DFT results

Sc$_2$MgRh$_3$ (P4/mmm) was studied in r2SCAN, where its scandium electric field gradient (V$_{zz}$) equals 0.04 ×10²¹ V/m², its magnesium electric field gradient (V$_{zz}$) equals -0.10 ×10²¹ V/m², its Mg quadrupolar asymmetry parameter η$_Q$ equals 0.00, its abs(C$_Q$) for Mg equals 0.460 MHz and its highest NQR transition frequency for Mg equals 0.138 MHz.
Within HSE06, the neutral point defect O$_{\mathrm{i}}$ in Ca$_2$Ag (I4/mcm) (24-atom cell) is found to have a density of electronic states g(E) within roughly 0.4 eV on either side of the Fermi level of 0.563 states/eV per atom.
Cs$_6$HgCl$_8$ (R$\bar{3}$) was studied in r²SCAN+rVV10 shifted to the HSE06 gap, where its refractive index in the long-wavelength limit equals 1.68, its ε$_{inf}$ equals 2.82, its refractive index n (λ = 589 nm) equals 1.71, its double refraction at long wavelengths equals 0.000, its Δn(589 nm) equals 0.001 and its Abbe's number equals 35.
Within HSE06, Cs$_2$InSb (P2$_1$/m) (+1% uniaxial strain along [010]) is found to have a largest In–ligand distance in the first coordination shell of 2.942 Å and a mean lateral strain ε$_{lat}$ of -0.235 %.
CuSe$_2$O$_5$ (P2$_1$/c) was studied in r2SCAN, where its distance to the convex hull equals 0.0 meV atom⁻¹, its cohesive energy of the solid equals 3.67 eV per atom and its volumetric mass density equals 4.48 g cm⁻³.
Within r²SCAN+SOC, the point defect Au$_{\mathrm{Pt}}$ (10-fold site) in Fe3C-type Pt$_3$Si (8.33% Au) is found to have a density of electronic states g(E) within roughly 0.4 eV on either side of the Fermi level of 0.316 states/eV per atom.
Within r2SCAN, Hf4IrSi (P4/mcc) is found to have a volume-normalised absorption cross-section of a small spherical particle in water over 400–700 nm of 17 μm²/μm³ and a volume-normalised absorption cross-section of a small spherical particle in water over 700–1350 nm of 5.1 μm²/μm³.
La$_2$PdScO$_6$ (C2/m) was studied in r²SCAN shifted to the HSE06 gap, where its theoretical energy difference ΔE (absorption onset minus band gap) equals 0.15 eV, its direct absorption onset at α = 10 μm⁻¹ equals 2.60 eV, its optical absorption coefficient for vertical transitions at a wavelength of 589 nm equals 0.00 per μm and its ideal PCE at 0.5 μm absorber thickness (direct transitions only) equals 9.2 %.
Within r²SCAN+SOC, Rb$_2$Te$_5$ (C2/m) (remark: The undoped crystal's own electrons and holes change the coefficient by 10 μV/K or more up to 10¹⁸ per cm³ at 600 K and up to 10¹⁹ at 900 K, and the second set's often at heavier doping and lower temperature too. Those values, of which some even have their sign reversed, hang on the gap, and on giving electrons and holes the same relaxation time. r2SCAN usually makes a gap too narrow. HSE06 gives these bands a gap of 0.76 eV) is found to have an undoped Seebeck coefficient at 300 K of -306 μV/K, an undoped Seebeck coefficient at 600 K of -225 μV/K and an undoped Seebeck coefficient at 900 K of -198 μV/K.
CsErS$_2$ (R$\bar{3}$m) was studied in r²SCAN+rVV10, where its Bader volume averaged over Cs sites equals 34.3 Å3, its Bader volume averaged over Er sites equals 15.0 Å3 and its Bader volume averaged over S sites equals 31.2 Å3.
Within r2SCAN, Ti2RhIr5 (Amm2) is found to have a CIELAB lightness L* of 82, a color coordinate a* of 0.00, a CIE b* of -4 and a chroma (C*$_{ab}$) of 4.
Within r2SCAN, Sc$_6$MnIn$_2$ (P$\bar{6}$2m) is found to have an avg. Im ε$_{inter}$ for λ from 800 to 2500 nm of 26.
Within DD-RSH-CAM, wurtzite CdSe (at 2 GPa) is found to have a theoretical smallest direct gap of 1.829 eV. In experiments on CdSe (α, P63mc) at ambient pressure, the band gap is 1.74 eV (298 K).
Within r2SCAN, MnRhZn2 (Fm-3m) is found to have a modulus of rigidity (G) of 55.4 GPa, a Young's modulus (Y) of 147 GPa, a negative ratio of transverse to axial strain of 0.33, a volumetric mass density of 8.80 g cm⁻³, a bulk modulus of 146 GPa and a universal elastic anisotropy (A$_U$) of 6.3.
Within r2SCAN, SrCu8P4 (I4/m) is found to have a ħω_p (intraband, unscreened) of 3.50 eV, a minimum Drude plasma frequency over polarization directions of 2.81 eV, a first (lowest) plasmon energy of 16.27 eV, a solar energy absorption of an opaque layer of 55 %, a visible light transmission (VLT) through a 10 nm film of 33 % and a width of the photon-energy range with hyperbolic dispersion of 0.00 eV.
ScAg2Si2 (I4/mmm) was studied in r2SCAN, where its volume-normalised absorption cross-section of a small spherical particle in water over 400–700 nm equals 16 μm²/μm³ and its volume-normalised absorption cross-section of a small spherical particle in water over 700–1350 nm equals 6.4 μm²/μm³.
Within r2SCAN, Cs$_4$BiAsO$_5$ (Cm) is found to have a photon energy at which the absorption coefficient reaches 10 μm⁻¹ of 3.078 eV, a reflectance at 589 nm of 10.54 %, a refractive index n (λ = 589 nm) of 1.962, a 589 nm extinction coefficient of 0.000, a refractive index n (λ = 193 nm) of 1.883 and a 193 nm extinction coefficient of 0.745.
Within r²SCAN+SOC, hole-type charge carriers in AgAlSnS$_4$ (Imma) (remark: The undoped crystal's own electrons and holes change the coefficient by 10 μV/K or more up to 10¹⁹ per cm³ at 900 K, and the second set's often at heavier doping and lower temperature too. Those values hang on the gap, and on giving electrons and holes the same relaxation time. r2SCAN usually makes a gap too narrow. HSE06 gives these bands a gap of 1.41 eV) is found to have a largest ratio of power factor to scattering time at 300 K of 37 ×10¹⁰ W/(m K² s), a largest ratio of power factor to scattering time at 600 K of 59 ×10¹⁰ W/(m K² s) and a largest ratio of power factor to scattering time at 900 K of 75 ×10¹⁰ W/(m K² s).
zirconium aluminum oxynitride glass (Zr$_{0.9}$Al$_{0.1}$O$_{1.3}$N$_{0.433}$) was studied in r²SCAN+rVV10 (remark: a learned potential made the glass), where its high-frequency dielectric constant ε$_∞$ equals 5.48 and its static dielectric constant κ equals 25.9.
Within r2SCAN, the CrNi$_2$Ir(112) surface (I$\bar{4}$m2) (outermost layer CrNi$_2$Ir, subsurface CrNi$_2$Ir) is found to have an outward relaxation of surface Cr atoms relative to the slab center of 0.02 Å, an outward relaxation of surface Ni atoms relative to the slab center of -0.02 Å and an outward relaxation of surface Ir atoms relative to the slab center of -0.07 Å.
Within r2SCAN, YPd$_5$P$_2$ (Immm) is found to have a density of states at the Fermi energy of 0.50 per eV per atom.
A neutral Y vacancy in MgY2ScC (P4/mmm) (30-atom cell) was studied in TM, where its density of electronic states g(E) within roughly 0.4 eV on either side of the Fermi level equals 0.939 states/eV per atom.
ordered HfSSe$_{0.5}$Te$_{0.5}$ (Cm) (Cm order with 50% unlike pairs) was studied in rVV10, where its compression modulus equals 35 GPa.
Within LDA, In$_2$Te$_3$ (I4$_1$md) is found to have a hole eff. mass (directional harmonic avg.) of 0.290 m0. In the lab, In2Te3 (α, F-43m) shows a hole mass of 1.23 m_e.